Computed values

| crystal | space group | functional | result |
|---|---|---|---|
| magnesium metasilicate post-perovskite | Cmcm | SevenNet-l3i5 (machine-learned potential) | unit-cell volume 166.5 Å³; number of formula units Z 4 |
| monoclinic Se5Te | C2 | r2SCAN+rVV10 | volume of the conventional unit cell (12 atoms) 334.9 Å³ |
| monoclinic ordered HgS0.5Se0.25Te0.25 | Cm | PBEsol+D3(BJ) | unit-cell volume 438.1 Å³; number of atoms in the cell 16; volume per atom 27.38 Å³ |
| monoclinic FeRbS2 | C2/c | DFT (PBEsol) | unit cell volume 384.6 Å³; number of atoms in the cell 16 |